Compound  Symmetry  Functional  Remark  Result
Sc4YBN6  P3m1, #156  PBEsol  -  unit cell volume (Z = 1) 162.0 Å³
Cs2Hg2ThS5  P2/c, #13  r²SCAN+rVV10  -  unit cell volume 610.4 Å³; number of formula units Z 2
Li2EuGeS4  I-42m, #121  r²SCANh  -  unit cell volume 329.8 Å³; number of formula units Z 2; volume per atom 20.61 Å³
tetragonal scheelite BiVO4  I4_1/a, #88  PBEsol  -  unit cell volume 302.0 Å³; number of atoms in the cell 24; volume per atom 12.58 Å³
Hg2MgZn3SSe5  Cm  r²SCAN  -  unit cell volume (Z = 2) 597.0 Å³; volume per atom 24.88 Å³
CuCd3InS5  P1, #1  r²SCAN  -  unit cell volume (Z = 2) 472.0 Å³
Ti3Cu  P4/mmm, #123  r²SCAN  -  unit cell volume (Z = 1) 64.08 Å³; volume per atom 16.02 Å³
InGaTe2  P3m1, #156  r²SCAN+rVV10  -  unit cell volume (8 atoms) 263.7 Å³
MnIr2  Cmmm, #65  LDA  doubtful  unit cell volume (Z = 4) 153.5 Å³
ScSe2  Pnma  r²SCAN  -  unit cell volume 605.3 Å³; number of formula units Z 8
HgS  P6_3mc, #186  PET-OMAD-S (machine-learned potential)  -  unit cell volume 202.6 Å³; number of atoms in the cell 8; volume per atom 25.32 Å³
Mg3ZnO4  Pm-3m, #221  PBEsol  -  unit cell volume 75.58 Å³; number of formula units Z 1; volume per atom 9.448 Å³
BaGaGeF  P4/nmm, #129  LDA  -  unit cell volume 167.0 Å³; number of atoms in the cell 8; volume per atom 20.87 Å³
In3Al2N2Sb3  R3m, #160  MACE-MPA-0 (machine-learned potential)  -  unit cell volume (hexagonal axes) 745.4 Å³; number of formula units Z 3
Y2FeZnC  P4/mmm  HSE06  -  unit cell volume (Z = 1) 88.54 Å³
Co6In2CN  Fm-3m, #225  SOGGA  -  unit cell volume 431.9 Å³; number of atoms in the cell 40
PbClI  P4/nmm, #129  PET-MAD-S 1.6 (machine-learned potential)  -  unit cell volume 186.9 Å³; number of atoms in the cell 6
AgInTe2  I-42d, #122  r²SCAN  -  unit cell volume (16 atoms) 545.6 Å³
Mn2AlGaN  P4/mmm, #123  MACE-MPA-0 (machine-learned potential)  -  unit cell volume 55.77 Å³; number of formula units Z 1
Pb2CaSnTe4  P2/m, #10  r²SCAN  -  unit cell volume 270.5 Å³; number of atoms in the cell 8
In6SnBr8  R-3  r²SCAN+rVV10  -  unit cell volume (hexagonal axes) 1566 Å³; number of formula units Z 3; volume per atom 34.80 Å³
MgCdZnS3  P1, #1  r²SCAN  -  unit cell volume (12 atoms) 268.9 Å³
Co3RhBi4  P-3m1, #164  r²SCAN+rVV10  -  unit cell volume 160.4 Å³; number of formula units Z 1
MgZnO2  R3m, #160  MS-B86bl  -  unit cell volume (hexagonal axes) 146.9 Å³; number of formula units Z 3